I2 La2 P1 (space group P-3m1) / rev-vdW-DF2 / volume of the unit cell: 174.4 Å³ / number of formula units Z: 1 / volume per atom: 34.89 Å³
Au4 Ga3 La1 (space group P4/mmm) / DFT-PBEsol / volume of the unit cell (Z = 1): 156.9 Å³
Cu1 Mn1 Y1 (space group C2/m) / DFT-r2SCAN / conventional cell volume (12 atoms): 233.9 Å³
Br4 F2 Mg3 (space group I4/mmm) / PET-MAD-S 1.6 (machine-learned potential) / unit-cell volume: 456.7 Å³ / number of formula units Z: 2
Co2 Ni3 Pt1 (space group P3m1) / DFT-PBEsol / volume of the unit cell: 68.74 Å³ / number of atoms in the cell: 6 / volume per atom: 11.46 Å³
Ca1 O6 Pb1 Zr2 (space group I-42m) / AM05 / cell volume V: 269.7 Å³ / number of atoms in the cell: 20
CuPb2As3 (space group Cc) / DFT-r2SCAN / conventional cell volume (24 atoms): 658.9 Å³
Au1 La3 Zn2 (space group P4/mmm) / PET-OMAD-S (machine-learned potential) (remark: doubtful: it relaxed to a cell whose proportions differ from the given one's by over 8%) / cell volume (6 atoms): 150.5 Å³
Ge1 S2 Se4 Sn2 (space group C2/m) / rVV10 / conventional cell volume (18 atoms): 443.0 Å³
Ga1 In4 P4 Sb1 (space group Imm2) / DFT-r2SCAN / volume of the conventional unit cell (20 atoms): 525.3 Å³
Cu1 K1 P1 Rb1 (space group P2_1/m) / DFT-PBEsol / unit cell volume (8 atoms): 214.4 Å³
MgS2 (space group R-3m) / PET-OMAD-S (machine-learned potential) / unit cell volume (hexagonal axes, 9 atoms): 181.6 Å³